Formula; Space group; Functional; Largest principal refractive index; Mean Born effective charge Z* of palladium [e]
Cs2Pd3Se4; Fmmm; derived from perturbation theory for the dielectric response (r²SCAN); 2.78; 0.45
K6PdTe2; P-6; derived from perturbation theory for the dielectric response (r²SCAN); 2.39; -1.57